DFT results

formula; space group; system; theory; remark; result
CuCoGaF6; P-31c; -; r2SCAN+U shifted to the HSE06 gap; -; "calculated blueshift of the absorption onset from the bandgap 0.19 eV; threshold energy for direct absorption of 10 per micrometer 3.80 eV; absorption coefficient at 589 nm from direct transitions 0.00 per μm; ideal solar cell efficiency η (thickness L = 0.5 μm, direct absorption) 12.7 %"
DySm2Li3Se6; C2/m; -; DFT (r2SCAN); 4f levels left out; "E above hull 1 meV/atom; mass per unit volume 5.56 g/cm³"
orthorhombic PrBO3; -; germanium substituting for boron; r2SCAN with HSE06 band edges; further charges may be stable; "zero-phonon line for hole capture in charge state -1 3.38 eV; Franck–Condon shift for hole capture at charge -1 1.24 eV; mean energy of the phonons coupled to hole capture by a centre of charge -1 73 meV; lower bound on the Huang–Rhys factor S for hole capture in charge state -1 17.0; classical barrier ΔE_b for non-radiative hole capture in the -1 charge state 0.92 eV; emission maximum assuming radiative hole capture by a center of charge -1 2.13 eV"
Cu10Te4S13; Cm; hydrogen interstitial; r2SCAN with HSE06 band edges; -; "zero-phonon line for hole capture in charge state 0 0.87 eV; Franck–Condon shift for hole capture at charge 0 0.13 eV; mean energy of the phonons coupled to hole capture by a centre of charge 0 21 meV; lower bound on the Huang–Rhys factor S for hole capture in charge state 0 5.9; classical barrier ΔE_b for non-radiative hole capture in the 0 charge state 1.09 eV; emission maximum assuming radiative hole capture by a center of charge 0 0.74 eV"
LaScO3/PbTiO3 on KNbO3(001); -; -; a dielectric-dependent hybrid + SOC; this method failed a lab check: barrier for electrons; conduction band offset E_c(PbTiO3) − E_c(LaScO3) -2.744 eV
Al4Au7Y3; C2/m; -; DFT (r2SCAN); -; "unscreened Drude ħω_p 3.69 eV; minimum principal-axis bare plasma energy ħω_p,min 2.97 eV; ħω of the lowest plasmon 12.94 eV; localized surface plasmon resonance quality factor −ε_1/ε_2 at 633 nm 0.39; fraction of incident sunlight absorbed by an opaque specimen 37 %; T_lum (film thickness 10 nm) 28 %"
Cd2SeTe; I-42d; at 0.5 GPa; bond-order (force field); -; lowest zone-centre optic mode frequency (negative when imaginary) 71.88 cm-1
Ba3O; Cmme; -; MACE-MPA-0 (machine-learned potential); -; V/N 56.4 A^3/atom
anti-Ruddlesden-Popper Ca4Sb2O; -; nitrogen substituting for oxygen; r2SCAN+rVV10 with HSE06 band edges; -; "(0/-1) thermodynamic transition level above the valence band edge 0.01 eV; (0/-1) thermodynamic transition level below the conduction band edge 1.53 eV"
orthorhombic In2Ba2O5; -; -; r2SCAN with HSE06 band edges; -; "p-type pinning level above the valence band edge 0.24 eV; n-type Fermi-level limit below the conduction band edge -0.31 eV"
AlFe2; Immm; -; r2SCAN + SOC; -; "magnetocrystalline anisotropy constant 0.46 MJ/m³; magneto-crystalline anisotropy energy E_MCA 0.054 meV per magnetic atom; anisotropy field 0.75 T; magnetic hardness parameter √(K/(μ₀M_s²)) 0.49; theoretical maximum energy product 476 kJ/m³; spin magnetization 1.55 T"
AlSr3Li; Cmcm; -; r2SCAN+rVV10; -; V/N 37.2 A^3/atom
Se2S; P1; electrons; r2SCAN + SOC; -; "maximum PF/τ at 300 K 8.4 ×10¹⁰ W/(m K² s); maximum PF/τ at 600 K 19 ×10¹⁰ W/(m K² s); maximum PF/τ at 900 K 31 ×10¹⁰ W/(m K² s)"
GaAg3Y4; R-3m; -; DFT (r2SCAN); -; "Ga-site V_zz -0.57 ×10²¹ V/m²; η of the EFG at Ga 0.00; magnitude of e²qQ/h at the Ga site 2.38 MHz; highest Ga NQR frequency 1.19 MHz"
Zn9Pd2Ba3; Immm; -; DFT (r2SCAN); -; "PDOS(E_F) of barium 5d orbitals per eV per atom of Ba 0.66; PDOS(E_F) of palladium 4d orbitals per eV per atom of Pd 0.17; PDOS(E_F) of zinc 3d orbitals per eV per atom of Zn 0.006"
AlAg2La8; C2/m; -; DFT (r2SCAN); -; "second-order elastic constant C11 64.7 GPa; second-order elastic constant C12 24.7 GPa; second-order elastic constant C13 20.7 GPa; second-order elastic constant C22 58.4 GPa; second-order elastic constant C23 29.7 GPa; second-order elastic constant C33 66.4 GPa"